First-principles data

PdPt7Bi2P2 [I4/mmm] / DFT (r2SCAN) (remark: metallic, and in good metals electrons carry most of the heat) / ratio of bulk modulus to shear modulus 3.29 / longitudinal speed of sound 3.87 km/s / transverse sound velocity 1.80 km/s / average sound speed v_avg 2.03 km/s / Debye temperature (ΘD) 227 K / minimum lattice contribution to the thermal conductivity 0.59 W/m·K
LaHg2 [#191] / DFT (r2SCAN) (remark: metallic, and in good metals electrons carry most of the heat) / ratio of bulk modulus to shear modulus 2.33 / longitudinal speed of sound 2.83 km/s / transverse sound velocity 1.48 km/s / average sound speed v_avg 1.65 km/s / Debye temperature (ΘD) 165 K / minimum lattice contribution to the thermal conductivity 0.36 W/m·K